Simulation summary

pentlandite-type Co$_9$Se$_8$; PBEsol+DMFT at 600 K with a fixed double counting; magnetic ions' share of the states at the poorer edge of the gap by DMFT, taken as 0 if there is no gap or a wide band sets it: 0.0 %; electronic heat capacity coefficient by DMFT: 34 mJ/(mol K²)
BaNb$_2$O$_6$ in No. 55; PBEsol, quasi-harmonic to first order, at constant pressure, with the electrons' part, if any; heat capacity at constant pressure at 300 K by PBEsol: 177.3 J/(mol K)
zincblende MgSe; PET-OMAD-S (machine-learned potential); mean linear thermal expansion coefficient at 300 K: 5.959 10⁻⁶/K; mean Grüneisen parameter at 300 K: 0.541; heat capacity at constant pressure at 300 K: 46.32 J/(mol K); entropy at 298.15 K: 69.32 J/(mol K) [lab value: MgSe (rock salt, Fm-3m): heat capacity = 47.98 J/(mol K) (298 K), standard entropy = 62.76 J/(mol K) (298 K)]
Ge$_3$S$_5$Se in No. 9; a learned potential, harmonic, at constant volume, on a structure that the potential relaxed and DFT didn't; harmonic heat capacity at 298 K by a learned potential: 197.1 J/(mol K)
CuO$_4$Sr$_2$ in No. 139; r²SCAN+rVV10, harmonic; ratio of the lowest phonon gap's upper edge to its lower (1 if there is no gap) by r2SCAN: 1.07; zero-point energy by r2SCAN: 53.7 meV per atom; vibrational entropy at 298 K by r2SCAN: 154.7 J/(mol K)
CsIrS2 in P63/mmc; r²SCAN, harmonic, at constant volume; harmonic heat capacity at 298 K by r2SCAN: 90.4 J/(mol K)
Cs$_3$F$_7$Pb$_2$ in No. 36; a learned potential, harmonic, on a structure that the potential relaxed and DFT didn't; ratio of the lowest phonon gap's upper edge to its lower (1 if there is no gap) by a learned potential: 1; zero-point energy by a learned potential: 25.1 meV per atom; vibrational entropy at 298 K by a learned potential: 518 J/(mol K)
B$_6$TiV$_2$ in No. 166; PET-OMAD-S (machine-learned potential); mean linear thermal expansion coefficient at 300 K: 7.211 10⁻⁶/K; mean Grüneisen parameter at 300 K: 1.706; heat capacity at constant pressure at 300 K: 135.45 J/(mol K); entropy at 298.15 K: 91.89 J/(mol K)